DFT results

When RuPbO3 [Imma, no. 74] is calculated with r2SCAN, the total magnetic moment is 1.97 μB/formula unit.